Simulation summary

Ge1 N2 Sr1 (Cmce, orthorhombic) by r2SCAN meta-GGA → unit-cell volume (32 atoms) 484.5 Å³